Computed values

At the SevenNet-0 (machine-learned potential) level, CsSnI3 (caesium tin iodide) (space group R-3m, rhombohedral) shows a unit-cell volume (hexagonal axes) of 742.6 Å³ and a number of atoms in the cell of 15. According to r²SCAN+rVV10, La2GeS (space group R-3m, rhombohedral) has a unit-cell volume (hexagonal axes) of 338.5 Å³ and a number of formula units Z of 3. According to r²SCAN+rVV10, Rb9Cr2P4H5 (space group C2/m, monoclinic) has a unit-cell volume (Z = 2) of 1134 Å³ and a volume per atom of 28.35 Å³. At the r²SCAN+rVV10 level, the cesium rubidium tin iodide CsRbSn2I6 (space group P2_1/m, monoclinic) shows a unit-cell volume of 887.0 Å³, a number of atoms in the cell of 20 and a volume per atom of 44.35 Å³. According to DFT (PBE), the Ca-Ag compound Ca5Ag3 (space group I4/mcm, tetragonal) has a unit-cell volume (Z = 4) of 959.0 Å³. At the r2SCAN meta-GGA level, Na2PO2N (space group Cmc2_1, orthorhombic) shows a unit-cell volume (24 atoms) of 299.0 Å³. According to WC, Rb2GeBr4 (space group I4/mmm, tetragonal) has a unit-cell volume of 507.1 Å³ and a number of atoms in the cell of 14. At the r²SCAN0 level, cubic K2LiAlF6 (space group Fm-3m, cubic) shows a unit-cell volume (40 atoms) of 469.2 Å³. At the r2SCAN meta-GGA level, SrTiAsO (space group P6_3mc, hexagonal) shows a unit-cell volume of 172.0 Å³ and a number of formula units Z of 2. At the DFT (PBEsol) level, Sb5AlN3P3 (space group P3m1, trigonal) (remark: doubtful: it relaxed to a cell whose proportions differ from the given one's by over 8%) shows a unit-cell volume of 274.0 Å³ and a number of formula units Z of 1. According to r²SCAN+rVV10, MoO3·H2O (space group P21) has a unit-cell volume (Z = 2) of 139.0 Å³. At the rev-vdW-DF2 level, LiZr3Te6 (space group P-3m1) shows a unit-cell volume (Z = 1) of 278.1 Å³. According to r2SCAN meta-GGA, the platinum telluride Pt2Te (space group P6_3/mmc, hexagonal) has a unit-cell volume of 117.3 Å³ and a number of atoms in the cell of 6. According to r2SCAN meta-GGA, Sc4SiSb (space group C2/c, monoclinic) has a unit-cell volume of 523.0 Å³, a number of atoms in the cell of 24 and a volume per atom of 21.79 Å³. At the r²SCAN+rVV10 level, NaSb2Te2 (space group Immm, orthorhombic) shows a unit-cell volume of 611.8 Å³ and a number of formula units Z of 4. At the rev-vdW-DF2 level, InGe2SbTe5 (space group P3m1) shows a unit-cell volume (Z = 1) of 266.5 Å³.